First-principles data

- Na₂AcLaSe₄ (sodium actinium lanthanum selenide) (space group #10): SevenNet-0 (machine-learned potential) unit cell volume (Z = 1) 241.2 Å³
- GaS (space group P-6m2): PET-MAD-S 1.6+D3(BJ) (machine-learned potential) unit cell volume 170.8 Å³, number of formula units Z 4